Computed values

Q: What does DFT-PBEsol give for tetragonal AlIn<sub>2</sub>GaN<sub>4</sub> (I-4)?
A: The conventional cell volume is 207.8 Å³, the number of formula units Z is 2 and the volume per atom is 12.99 Å³.